Y3InRh4O12 [Pm, no. 6]
functional: r²SCAN
volume of the conventional unit cell: 226.2 Å³
number of formula units Z: 1
volume per atom: 11.31 Å³